Within r2SCAN+rVV10, K₃Pr₂SmSe₆ [C2/m, monoclinic] is found to have a volume of the conventional unit cell (Z = 2) of 732.7 Å³ and a volume per atom of 30.53 Å³.
Within DFT (r2SCAN), YGe [Pnma, orthorhombic] is found to have a volume of the conventional unit cell (Z = 4) of 181.8 Å³.
Within PET-OMAD-S (machine-learned potential), GaBP2 [P-4m2] is found to have a volume of the conventional unit cell (8 atoms) of 123.4 Å³.
Within DFT (r2SCAN), Cr₃Rh₃Ir₂ [Immm, orthorhombic] is found to have a volume of the conventional unit cell (16 atoms) of 219.4 Å³ and a volume per atom of 13.71 Å³.
Within SCAN+rVV10, xenon [Fmmm, orthorhombic] is found to have a volume of the conventional unit cell (8 atoms) of 516.9 Å³.
Within DFT (r2SCAN), Ba₃Zr₈N₁₂ [P3̄m1, trigonal] is found to have a volume of the conventional unit cell of 344.1 Å³, a number of atoms in the cell of 23 and a volume per atom of 14.96 Å³.
Within PET-OMat-S (machine-learned potential), barium dihydride [P6̄2m, hexagonal] is found to have a volume of the conventional unit cell of 167.2 Å³ and a number of atoms in the cell of 9.
TaS₂Cl₂ [Fddd, orthorhombic] was studied in DFT (r2SCAN), where its volume of the conventional unit cell (80 atoms) equals 1747 Å³.
Within DFT (r2SCAN), Ta₁₁V₄ [P4₂/mnm, tetragonal] is found to have a volume of the conventional unit cell of 511.5 Å³, a number of formula units Z of 2 and a volume per atom of 17.05 Å³.
Within SevenNet-l3i5 (machine-learned potential), K₂TaNbO₆ [P4/mmm, tetragonal] is found to have a volume of the conventional unit cell of 132.2 Å³ and a number of formula units Z of 1.
Mg3Si4O10(O2) [P-1] was studied in r2SCAN+rVV10, where its volume of the conventional unit cell (Z = 1) equals 225.7 Å³ and its volume per atom equals 11.88 Å³.
Within DFT (r2SCAN), rubidium indium selenide [C2/c, monoclinic] is found to have a volume of the conventional unit cell (64 atoms) of 2180 Å³.
Sn₂PbSi₅ [Cmm2, orthorhombic] was studied in GFN1-xTB (tight binding), where its volume of the conventional unit cell equals 410.4 Å³ and its number of atoms in the cell equals 16.
Within DFT (r2SCAN), Cu₃IrIn₈ [Pm3̄m, cubic] is found to have a volume of the conventional unit cell of 251.8 Å³ and a number of formula units Z of 1.
GeSc₂Te₄ [I4̄m2, tetragonal] was studied in PW91, where its volume of the conventional unit cell (14 atoms) equals 412.4 Å³ and its volume per atom equals 29.45 Å³.
Within EAM (force field), D024 ZrPd₃ [P6₃/mmc, hexagonal] is found to have a volume of the conventional unit cell of 274.3 Å³ and a number of formula units Z of 4.
Within DFT-PBEsol, MgTiF6 [P-31c] is found to have a volume of the conventional unit cell (Z = 2) of 197.8 Å³ and a volume per atom of 12.36 Å³.
Lu₃Co₃₄Ga₃₃ [P4/m, tetragonal] was studied in DFT (r2SCAN), where its volume of the conventional unit cell equals 854.0 Å³ and its number of atoms in the cell equals 70.
Ga₂AlN₃ [P3m1, trigonal] was studied in revPBE, where its volume of the conventional unit cell equals 71.18 Å³ and its number of formula units Z equals 1.
Within r2SCAN+rVV10, Y₃GaBr₃ [Pm3̄m, cubic] is found to have a volume of the conventional unit cell (Z = 1) of 191.5 Å³.
Within DFT (r2SCAN), Ti2Mn2IrPtAl2 [P-4m2] is found to have a volume of the conventional unit cell of 112.4 Å³ and a number of atoms in the cell of 8.
Within r2SCAN+rVV10, Ba₂LaRh [P4/nmm, tetragonal] is found to have a volume of the conventional unit cell (Z = 2) of 338.8 Å³.
Within DFT (r2SCAN), Sr3B2N4 [Pm-3m] is found to have a volume of the conventional unit cell (Z = 3) of 445.0 Å³.
ordered Ge₁.₅Si₁.₅N₄ [C2, monoclinic] was studied in PET-MAD-S 1.6 (machine-learned potential), where its volume of the conventional unit cell (28 atoms) equals 289.6 Å³.